Simulation summary

Crystal; Symmetry; Method; Longest V–X distance (X = first-shell neighbor) [Å]
vanadium monotelluride (VTe); Cmcm; GGA-PBEsol; 2.771